* ZrLi2TeO6 [R3, no. 146]: r2SCAN meta-GGA bulk modulus 134 GPa
* PdRh2Te6 (palladium rhodium telluride) [P-31m, no. 162]: r2SCAN+rVV10 bulk modulus 61 GPa
* intermetallic CaGa2Al6 [P4/mmm, no. 123]: r2SCAN meta-GGA bulk modulus 76 GPa
* intermetallic VW4Mo [C2/m, no. 12]: r2SCAN meta-GGA bulk modulus 292 GPa